Calculated properties

YMgZr in Pmmn, #59 by r2SCAN => unscreened plasma energy of the conduction electrons 2.95 eV, lowest bare plasma energy over all polarisations 2.19 eV, lowest plasmon excitation energy 12.86 eV, quasi-static Q_LSPR (−ε1/ε2) at 633 nm 0.38, percentage of solar radiation absorbed by an opaque slab 35 %, VLT (10 nm film) 20 %
GdI3·9H2O in Pmmn, #59 by r2SCAN+rVV10 => a-axis hole effective mass 2.3 m0, hole effective mass along b 13 m0
double perovskite Ba2InNbO6, tin at the indium position (SnIn), growth conditions giving the lowest defect formation energy by r2SCAN with HSE06 band edges => charge-state +1 formation energy (EF at the VB maximum) -3.46 eV, charge-state -1 formation energy (EF at the VB maximum) 5.75 eV
HfRh5As in P4/mmm, #123 by r2SCAN => plasma energy 4.66 eV, √⟨v_F²⟩ 4.48 ×10⁵ m/s, product of electrical resistivity ρ and carrier mean free path λ 11.6 ×10⁻¹⁶ Ω m², min. plasma freq. 4.40 eV, Drude plasma energy (maximum over directions) 5.14 eV, product of resistivity and electron mean free path along the most favourable axis 9.48 ×10⁻¹⁶ Ω m²
(21-1) Zr5N2 surface in C2/c, #15 by r2SCAN+rVV10 => vacuum work function 3.21 eV
NH4Cu(HSeO3)2Cl in Pnma, #62 by r2SCAN+U => size of the Cl NMR quadrupolar coupling CQ 5.54 MHz, highest-frequency Cl NQR line 3.02 MHz
Ca4GeP4 in P42/nmc, at 600 K by r2SCAN => lattice thermal conductivity (kL) 2.0 W/m-K, lattice contribution to thermal conductivity in the isotopically pure limit 2.0 W/m-K, lattice thermal conductivity at a grain size of 100 nm 1.5 W/m-K, lattice thermal diffusivity 1.2 mm²/s, CV 1.71 MJ/(m³ K), anharmonic phonon line width in % of frequency (heat-capacity-weighted average) 4.5
MgGa2SnN4 in I-42m by r2SCAN+SOC => σ/τ at zero doping and T = 900 K 0.00035 ×10¹⁸ per Ω m s
Bi2ZnTiO6 in Cm, #8, holes in the valence band by r2SCAN+SOC => peak thermoelectric power factor per relaxation time at room temperature 6.1 ×10¹⁰ W/(m K² s), peak thermoelectric power factor per relaxation time at 600 K 12 ×10¹⁰ W/(m K² s), peak thermoelectric power factor per relaxation time at 900 K 17 ×10¹⁰ W/(m K² s)
LaAu2ZnAl2 in P-3m1, #164 by r2SCAN => width of the photon-energy range with hyperbolic dispersion 0.00 eV, mean ε2 over 800–2500 nm (interband only, no Drude term) 29
Rb2P2S6 in Immm, #71 by r2SCAN and r2SCAN+rVV10 => total (electronic + ionic) dielectric constant 5.9
La2Ga3Ge2 in C2/m, #12 by r2SCAN => lanthanum electric field gradient (Vzz) 3.87 ×10²¹ V/m², asymmetry parameter η of the La EFG tensor 0.72, size of the La NMR quadrupolar coupling CQ 19.3 MHz, highest-frequency La NQR line 3.90 MHz, germanium electric field gradient (Vzz) 5.67 ×10²¹ V/m², asymmetry parameter η of the Ge EFG tensor 0.20